Computed values

When AsAuBi [P213] is calculated with r2SCAN meta-GGA, the Poisson's ratio from the Hill-averaged bulk and shear moduli is 0.360, the polycrystalline P-wave velocity is 3.276 km s⁻¹, the v_t (polycrystal) is 1.531 km s⁻¹ and the θ_D from elastic constants is 177.7 K.